Calculated properties

- SrCa2LaAg4 [R-3m, no. 166]: r²SCAN volume-normalized absorption cross section of a small nanosphere in water (400–700 nm) 35 μm²/μm³, volume-normalized absorption cross section of a small nanosphere in water (700–1350 nm) 12 μm²/μm³
- Zr4CoSi [P4/mcc, no. 124]: r²SCAN volume-normalized absorption cross section of a small nanosphere in water (400–700 nm) 14 μm²/μm³, volume-normalized absorption cross section of a small nanosphere in water (700–1350 nm) 4.9 μm²/μm³
- W3Ni3C [Fd-3m]: r²SCAN volume-normalized absorption cross section of a small nanosphere in water (400–700 nm) 12 μm²/μm³, volume-normalized absorption cross section of a small nanosphere in water (700–1350 nm) 3.1 μm²/μm³
- PtSi2 [Cmce]: r²SCAN volume-normalized absorption cross section of a small nanosphere in water (400–700 nm) 11 μm²/μm³, volume-normalized absorption cross section of a small nanosphere in water (700–1350 nm) 6.7 μm²/μm³
- BaCaMgGa [F-43m, no. 216]: r²SCAN volume-normalized absorption cross section of a small nanosphere in water (400–700 nm) 27 μm²/μm³, volume-normalized absorption cross section of a small nanosphere in water (700–1350 nm) 6.1 μm²/μm³
- ErAsSe [Pnma, no. 62]: r²SCAN volume-normalized absorption cross section of a small nanosphere in water (400–700 nm) 15 μm²/μm³, volume-normalized absorption cross section of a small nanosphere in water (700–1350 nm) 3.2 μm²/μm³
- Hf2Cu2Be15 [R-3m, no. 166]: r²SCAN volume-normalized absorption cross section of a small nanosphere in water (400–700 nm) 18 μm²/μm³, volume-normalized absorption cross section of a small nanosphere in water (700–1350 nm) 5.5 μm²/μm³
- Zr5CuIn4 [P4/mmm, no. 123]: r²SCAN volume-normalized absorption cross section of a small nanosphere in water (400–700 nm) 15 μm²/μm³, volume-normalized absorption cross section of a small nanosphere in water (700–1350 nm) 6.7 μm²/μm³
- Ga3AsTe3 [Cm]: r2SCAN+rVV10 volume-normalized absorption cross section of a small nanosphere in water (400–700 nm) 5.8 μm²/μm³, volume-normalized absorption cross section of a small nanosphere in water (700–1350 nm) 0.97 μm²/μm³
- NbPdSe5 [Cmcm]: r2SCAN+rVV10 volume-normalized absorption cross section of a small nanosphere in water (400–700 nm) 18 μm²/μm³, volume-normalized absorption cross section of a small nanosphere in water (700–1350 nm) 5.1 μm²/μm³
- HfTi2AlN [Cmcm, no. 63]: r²SCAN volume-normalized absorption cross section of a small nanosphere in water (400–700 nm) 14 μm²/μm³, volume-normalized absorption cross section of a small nanosphere in water (700–1350 nm) 6.1 μm²/μm³
- Ba2PdPaO6 [P4/mmm, no. 123]: r²SCAN volume-normalized absorption cross section of a small nanosphere in water (400–700 nm) 10 μm²/μm³, volume-normalized absorption cross section of a small nanosphere in water (700–1350 nm) 23 μm²/μm³